La4TeSeS2 (P2/m) | r2SCAN+rVV10 | density of electronic states at εF: 0.37 per eV per atom
RhCo2Ta (No. 123) | r2SCAN meta-GGA | density of electronic states at εF: 0.68 per eV per atom
Ga2Sr8O (No. 12) | r2SCAN+rVV10 | density of electronic states at εF: 0.49 per eV per atom
BiSc5Se4 (Immm) | r2SCAN meta-GGA | density of electronic states at εF: 0.58 per eV per atom
CuVTi (No. 129) | r2SCAN meta-GGA | density of electronic states at εF: 0.80 per eV per atom
CoMnSi2 (No. 123) | r2SCAN meta-GGA | density of electronic states at εF: 0.15 per eV per atom
NbH (niobium monohydride) (No. 66) | r2SCAN meta-GGA | density of electronic states at εF: 0.25 per eV per atom
AuNiCa2 (No. 38) | r2SCAN meta-GGA | density of electronic states at εF: 0.39 per eV per atom